Simulation summary

| compound | symmetry | functional | remark | total spin moment [μB per formula unit] |
|---|---|---|---|---|
| NbFeSr2O6 | P21/c | GAM | not the ground state | 5.00 |